Within r2SCAN meta-GGA, In3As2Sb (#71) ((001) in-plane biaxial strain of +2%) is found to have a mean atomic volume of 25.3 Å^3/atom.
Pt5CuP (#123) ((001) in-plane biaxial strain of +1.5%) was studied in DFT (PBEsol), where its mean atomic volume equals 14.8 Å^3/atom.